[r²SCAN] CaCu10Zn2 (#69): volume of the conventional unit cell (52 atoms) = 692.6 Å³, volume per atom = 13.32 Å³